First-principles data

At the r²SCAN level, rhombohedral AlSiTe<sub>3</sub> (space group R-3, #148) shows a unit cell volume (hexagonal axes) of 912.0 Å³, a number of atoms in the cell of 30 and a volume per atom of 30.40 Å³.
At the PET-OMat-S (machine-learned potential) level, ThCr2Si2-type BaNi<sub>2</sub>As<sub>2</sub> shows a unit cell volume of 203.2 Å³, a number of atoms in the cell of 10 and a volume per atom of 20.32 Å³.